formula	space group	method	remark	result
amorphous C43H32B25 at 2.374 g/cm³	-	r2SCAN+rVV10	a learned potential made the glass; the glass is under strong stress	vibrational entropy S_vib at 300 K 0.563 k_B per atom; zero-point vibrational energy (ZPVE) 203 meV per atom
TiNi4Ga	C2/m	r2SCAN	-	ΔE_hull 90 meV per atom; E_coh 4.71 eV atom⁻¹; density of states at the Fermi level 0.54 per eV per atom; band value of the electronic specific heat coefficient 7.62 mJ/(mol K²); density ρ 8.34 g/cm3